Calculated properties

Within r²SCAN, AlBaSiH in P3m1 is found to have a total magnetic moment per formula unit of 0.00 μB.

SnGd4PTe2 in P2/m was studied in DFT-LDA (remark: another spin order may be lower), where its total magnetic moment per formula unit equals 27.72 μB.

Within r²SCAN+D4, C6O3N6 in P6_3/m is found to have a total magnetic moment per formula unit of 0.00 μB.

Within HSE, zircon-type ScAsO4 in I41/amd is found to have a total magnetic moment per formula unit of 0.00 μB.